Calculated properties

r2SCAN+rVV10 run on ZnInGaTe₄ (space group I-4, #82) finished: mean electron mass = 0.34 electron masses
r2SCAN meta-GGA run on Sc₅HfIn₄ (space group P4/mmm, #123) finished: plasma frequency = 2.98 eV, rms Fermi velocity = 3.79 ×10⁵ m/s, resistivity times mean free path = 25.6 ×10⁻¹⁶ Ω m², lowest plasma frequency = 0.94 eV, highest plasma frequency = 3.59 eV, resistivity times mean free path along best axis = 17.7 ×10⁻¹⁶ Ω m²
r2SCAN+rVV10 run on ZnTe0.244Se0.756 (space group F-43m), random alloy finished: volume = 23.7 Å³ per atom
r2SCAN+rVV10 run on (11-23) Pb₂(BF₄)F₃ surface (space group R-3m, #166) finished: surface energy = 0.08 J/m²
r2SCAN+SOC run on SrSnS2 (space group Cm) (remark: The undoped crystal's own electrons and holes change the coefficient by 10 μV/K or more up to 10¹⁸ per cm³ at 900 K, and the second set's often at heavier doping and lower temperature too. Those values hang on the gap, and on giving electrons and holes the same relaxation time. r2SCAN usually makes a gap too narrow. HSE06 gives these bands a gap of 0.82 eV) finished: undoped conductivity over relaxation time (300 K) = 7.2e-06 ×10¹⁸ per Ω m s, undoped conductivity over relaxation time (600 K) = 0.0093 ×10¹⁸ per Ω m s, undoped conductivity over relaxation time (900 K) = 0.13 ×10¹⁸ per Ω m s
r2SCAN meta-GGA run on KI₃ (space group Pnma, #62) finished: volume = 43.2 Å³ per atom
r2SCAN+rVV10 run on Ba7Bi3O2 (space group I4/mmm) finished: resistivity times mean free path along worst axis = 127 ×10⁻¹⁶ Ω m²
r2SCAN+rVV10 run on NbBe (space group Pm-3m, #221) finished: density = 6.32 g/cm³, energy above competing phases = 246 meV/atom, cohesive energy = 5.26 eV/atom, states at Fermi level = 0.72 per eV per atom
r2SCAN meta-GGA run on CaAuIn₅ (space group P4/mmm, #123) finished: states at Fermi level with spin-orbit coupling = 0.42 per eV per atom
r2SCAN meta-GGA run on (120) wurtz-stannite Cu₂FeSiS₄ surface, CuS termination above FeS and CuS finished: moment within spheres of topmost atoms (Fe) = 3.24 μB
r2SCAN+rVV10 run on tantalum nitride (10-11) [P-62m]/barium antimonate (10-12) stack (remark: this method failed a lab check: work of separation) finished: work of separation = 2.86 J/m²
HSE06 hybrid DFT run on LaNiGa3 (space group I4mm), +1.5% uniaxial strain along [001] finished: theoretical band gap = 0.00 eV
r2SCAN+rVV10 run on KAuTe (space group Pmma, #51) finished: distance to the next valence band = 0.44 eV
r2SCAN+rVV10 shifted to the HSE06 gap run on La₃InS₆ (space group Cmc2₁, #36) finished: refractive index at 589 nm (along a) = 2.53, refractive index at 589 nm (along b) = 2.50, refractive index at 589 nm (along c) = 2.59
r2SCAN+rVV10 run on CsRbSnS₃ (space group C2/m, #12) finished: energy above hull = 0.0 meV/atom, cohesive energy = 3.53 eV/atom, density = 3.55 g/cm³, formation energy with spin-orbit coupling = -1.141 eV/atom
r2SCAN meta-GGA run on Bi₂Si₂O₇ (space group C2/m, #12) finished: electrons per atom (filled shells, O 2p) = 5.1, band centre from the valence band top (filled shells, O 2p) = -3.46 eV
HSE06 hybrid DFT run on breyite (CaSiO₃), O monovacancy, site 2i at 0.41 0.38 0.41 (remark: further charges may be stable) finished: transition level above valence band (+2/0) = 3.32 eV, transition level below conduction band (+2/0) = 3.28 eV
r2SCAN meta-GGA run on Li₂ZrN₂ (space group P-3m1, #164), at 600 K finished: frequency below which heat is carried in 100 nm grains (50%) = 154 cm-1, frequency below which heat is carried in 100 nm grains (90%) = 419 cm-1
HISS run on ZnIn₃AsTe₄ (space group P1, #1) finished: theoretical smallest direct gap = 1.822 eV, hole mass (harmonic mean over directions) = 0.232 m_e, shear modulus (Hill average) = 20.57 GPa, Young's modulus (Hill average) = 51.29 GPa, Poisson's ratio (Hill average) = 0.246, longitudinal speed of sound in a polycrystal = 3.285 km/s
r2SCAN meta-GGA run on Ti₂IrAl₃ (space group P6₃/mmc, #194) finished: elastic constant (C11) = 253 GPa, elastic constant (C12) = 81.8 GPa, elastic constant (C13) = 101 GPa, elastic constant (C33) = 300 GPa, elastic constant (C44) = 104 GPa
r2SCAN meta-GGA run on Ta₂MoIr (space group Fm-3m, #225) finished: net moment = 0.00 μB per atom
r2SCAN meta-GGA run on ReIrAl3 (space group I41/amd) finished: volume = 13.9 Å³ per atom
r2SCAN meta-GGA run on Ca2Pd5In (space group I4/mmm) finished: energy of formation = -0.64 eV per atom
revTPSS run on TiAl3-type VPt₃ finished: spin moment of V = 0.82 μB, spin moment of Pt = 0.04 μB [expt.: VPt3 (phase not stated): ordered moment 1 μB (for V, 1.7 K, atomically ordered)]